Simulation summary

| Compound | Symmetry | Method | Remark | Magnetic moment per formula unit [μB] |
|---|---|---|---|---|
| Na<sub>5</sub>U<sub>2</sub>Cl<sub>12</sub> | P-1 | r2SCAN+U | - | 5.00 |
| RuSeF | P3m1 | DFT-r2SCAN | another spin order may be lower | 1.00 |
| Na<sub>3</sub>Os<sub>5</sub>Pb<sub>2</sub> | P-3m1 | DFT-r2SCAN | - | 0.00 |
| Hg2IBr3 | C2 | r2SCAN+rVV10 | - | 0.00 |
| Y<sub>2</sub>Au | Pnma | DFT-r2SCAN | - | 0.00 |
| BGSe | Pc | DFT-r2SCAN | - | 0.00 |
| Sn<sub>2</sub>C | C2/m | DFT-r2SCAN | - | 0.00 |
| copper(I) perrhenate | Cmcm | r2SCAN+U+rVV10 | - | 0.00 |
| LiCo2O4 | Imma | r2SCAN+U | - | 0.00 |
| cubic barium fluoride | - | r2SCAN+rVV10 | - | 0.00 |
| CuFe(PO<sub>4</sub>)<sub>2</sub> | P2<sub>1</sub>/m | r2SCAN+U | - | 0.00 |
| Rh<sub>4</sub>Pd<sub>2</sub>Pt | R-3m | DFT-r2SCAN | the magnetic order is undecided | 0.6 |
| Mg<sub>2</sub>ZrO<sub>4</sub> | R-3m | DFT-r2SCAN | - | 0.00 |
| MgV<sub>6</sub>Ge<sub>6</sub> | P6/mmm | DFT-PBE | - | 0.00 |
| RbLi2Bi2SbTe3Se3 | Cm | r2SCAN+rVV10 | - | 0.00 |
| LaNiSb2 | P4/nmm | DFT-r2SCAN | - | 0.00 |
| Tl<sub>2</sub>NiCoCl<sub>6</sub> | Pmc2<sub>1</sub> | r2SCAN+U+rVV10 | - | 0.00 |
| Ca<sub>2</sub>MgPd<sub>2</sub> | C2/m | DFT-r2SCAN | - | 0.00 |
| YAuF6 | P4/mmm | DFT-r2SCAN | - | 0.00 |
| Cs<sub>2</sub>Mo<sub>3</sub>As<sub>3</sub> | P-6m2 | r2SCAN+rVV10 | - | 0.00 |
| KNaHg<sub>2</sub>F<sub>6</sub> | R3 | r2SCAN+rVV10 | - | 0.00 |
| Rb2ZnPu3O12 | P-1 | r2SCAN+U | - | 2.00 |
| Ti<sub>6</sub>Co<sub>8</sub>Ni<sub>8</sub>Si<sub>7</sub> | Fm-3m | DFT-r2SCAN | - | 0.00 |
| Mg<sub>4</sub>Te<sub>3</sub>Se | P-4m2 | DFT-HSE06 | - | 0.00 |